DFT results

Formula & Space group & System & Functional & Result \\
\hline
BaGdCuSe$_3$ & No. 63 & - & r2SCAN+rVV10 & Néel temperature T$_N$ 1.2 K; T$_{MFA}$ 3.3 K; Curie–Weiss temperature -4.6 K; energy span of the magnon dispersion 0.24 meV; maximum magnon velocity 0.15 km s⁻¹ \\
RuCuP & No. 216 & in the unit cell of RuPdP & r²SCAN & average nearest-neighbor distance 2.408 angstrom; average distance from the Cu site to its 4 nearest neighbors 2.408 angstrom \\